First-principles data

Crystal	Symmetry	System	Method	Remark	Result
BaPd2PtGa4	R-3m	-	DFT-r2SCAN	-	DOS(E_F) (with SOC) 0.32 per eV per atom
VCr3Mn2	Cm, No. 8	-	DFT-r2SCAN	-	resistivity–mean free path product along the worst axis 18.7 ×10⁻¹⁶ Ω m²
Sr2Mg3Ag2	C2/m	-	DFT-r2SCAN	-	intraband plasma frequency 4.49 eV; rms electron group velocity at E_F 6.76 ×10⁵ m/s; bulk resistivity × electron mean free path 17.8 ×10⁻¹⁶ Ω m²; smallest principal plasma frequency 3.77 eV; maximum plasma energy ħω_p 5.28 eV; ρ_0λ along the best axis 13.8 ×10⁻¹⁶ Ω m²
scheelite-type NaBiW2O8	I-4, No. 82	-	DFT-r2SCAN	-	number of electrons in occupied 6s states per Bi atom 1.8; barycentre of the filled part of the Bi 6s band referenced to the valence band edge E_v -7.94 eV; number of electrons in occupied 6p states per Bi atom 1.1; barycentre of the filled part of the Bi 6p band referenced to the valence band edge E_v -4.37 eV; number of electrons in occupied 5d states per W atom 3.1; barycentre of the filled part of the W 5d band referenced to the valence band edge E_v -4.17 eV
CdMgSe (37.1% Cd)	F-43m, No. 216	random mixed crystal	DFT-HSE06	-	theoretical electronic band gap E_g with SOC included 2.62 eV; theoretical bowing constant of the band gap 0.54 eV
Na2Li2PbSb2	-	film, in (10-11) orientation,, roughly 8 angstroms thick, using the ordered phase's crystallographic axes, outermost lithium atoms replaced by copper	DFT-HSE06	-	theoretical band gap 0.64 eV
K2HgNp3O12	C2/m, No. 12	-	DFT-r2SCAN	-	magnetisation μ_0M 0.036 T
Pd4Ag3Zn	I4/mmm, No. 139	-	DFT-r2SCAN	-	magnitude of the Zn quadrupole coupling constant 0.865 MHz; highest-frequency Zn NQR line 0.260 MHz
Y2Zn3Ge4	Cmce, No. 64	-	DFT-r2SCAN	-	interband ε_2 at 0.5 eV 91; interband ε_2 at 0.75 eV 43; interband ε_2 at 1 eV 33; interband ε_2 at 1.25 eV 34; interband ε_2 at 1.5 eV 32; interband ε_2 at 2 eV 25
Sr5Ti2N6	C2/c, No. 15	-	DFT-r2SCAN	-	electron effective mass m* 0.65 m₀
Ta3IrN	Cmcm, No. 63	-	DFT-r2SCAN	-	theoretical band gap 0.00 eV
Eu3Al2P4	C2/c, No. 15	-	DFT-r2SCAN	-	elastic constant C11 113 GPa; elastic constant C12 26.2 GPa; elastic constant C13 37.3 GPa; elastic constant C22 139 GPa; elastic constant C23 27.5 GPa; elastic constant C33 92.2 GPa
Nb9Fe2Ru	C2/m, No. 12	(001)-plane biaxial strain: +2%	LDA (VWN)	-	D(E) averaged from about 0.4 eV below to about 0.4 eV above E_F 0.863 states/eV per atom
PbOsO3	Fd-3m	-	DFT-r2SCAN	-	D(E_F) 0.47 per eV per atom
GdOsB2	Pnma, No. 62	-	DFT-r2SCAN	-	magnitude of the B quadrupole coupling constant 0.258 MHz; highest-frequency B NQR line 0.145 MHz
amorphous In41Sn35Ga24 oxide	-	-	r2SCAN+rVV10	a learned potential made the glass	mass per unit volume 6.460 g/cc; Young's modulus E 118.767 GPa; average cation coordination number 5.509; bond length averaged over all bonds 2.071 Å; formation energy E_f -1.822 eV atom⁻¹
La2NiP	Cmcm, No. 63	-	r2SCAN+rVV10	-	mean Bader atomic volume of lanthanum 24.5 Å^3; mean Bader atomic volume of nickel 23.7 Å^3; mean Bader atomic volume of phosphorus 31.5 Å^3
AgInAl4Se8	C2	-	r2SCAN+rVV10 and r2SCAN	-	elastic constant C46 0.3 GPa
La3In2Al	P-3m1	-	DFT-r2SCAN	-	number of electrons in occupied 5d states per La atom 2.2; occupied La 5d band centre relative to E_F -1.78 eV; number of electrons in occupied 4f states per La atom 0.1; occupied La 4f band centre relative to E_F -1.00 eV; number of electrons in occupied 5s states per In atom 1.2; occupied In 5s band centre relative to E_F -5.39 eV
Zr2AsPS2	Imm2	-	DFT-r2SCAN	-	interband ε_2 at 0.5 eV 17; interband ε_2 at 0.75 eV 9.5; interband ε_2 at 1 eV 7.4; interband ε_2 at 1.25 eV 6.1; interband ε_2 at 1.5 eV 5.7; interband ε_2 at 2 eV 9.4
BaBiO3	P-1, No. 2	-	DFT-PBEsol	-	shear modulus 27 GPa; elastic modulus 71 GPa
MnGeI4	C2/m	-	r2SCAN+rVV10	-	theoretical ΔE (lowest direct gap − fundamental gap, free-standing 1L) 0.13 eV; depth of the highest occupied state below the vacuum level in an isolated layer 5.95 eV; vacuum level difference across the freestanding monolayer 0.00 eV; theoretical bulk-to-monolayer band-gap widening 0.11 eV; isolated-layer net areal moment density m/A 0 μB per nm²
Y(SeO3)Br	Pnma, No. 62	-	DFT-r2SCAN	-	Se–O nearest-neighbor distance 1.68 Å; Y–O nearest-neighbor distance 2.20 Å; Y–Br nearest-neighbor distance 2.90 Å
RbAu3Se2	P-3m1, No. 164	-	DFT-HSE06	-	theoretical band gap 1.94 eV
Nb2SnB	P6_3/mmc, No. 194	-	DFT-PBEsol	-	electrical resistivity of a square nanowire 8 nm wide at 300 K 29.1 μΩ cm
hexagonal TbH3	-	free carriers (electrons)	DFT-HSE06	-	(PF/τ)_max (300 K) 2.7 ×10¹⁰ W/(m K² s); (PF/τ)_max (600 K) 7.5 ×10¹⁰ W/(m K² s); (PF/τ)_max (900 K) 14 ×10¹⁰ W/(m K² s)
CsRh2O4	Pmmn, No. 59	-	DFT-r2SCAN	-	D(E_F) 0.55 per eV per atom
Fe5Si	C2/m	-	DFT-r2SCAN	-	ΔH_f -0.12 eV atom⁻¹
CaNiSn	P4/nmm, No. 129	at the lattice parameters of CaNiGe	DFT-PBEsol	without LO-TO splitting	maximum zone-center phonon frequency (no LO-TO splitting) 259 1/cm
ScRhGa5	P4/mmm	-	PBEsol+DMFT	-	maximum dynamically screened moment of a d shell in the paramagnetic state 0.048 μB; maximum equal-time d-shell moment 1.142 μB; QP mass enhancement 1.014
Li3Nb4VO12	P1	-	r2SCAN+U	-	Nb–O nearest-neighbor distance 1.87 Å; Li–O nearest-neighbor distance 2.01 Å; V–O nearest-neighbor distance 2.10 Å
beta-TiBr3	P6_3/mcm, No. 193	T = 600 K	r2SCAN+U+rVV10	-	frequency at 50% cumulative lattice thermal conductivity for 100 nm grains 65 1/cm; frequency at 90% cumulative lattice thermal conductivity for 100 nm grains 228 1/cm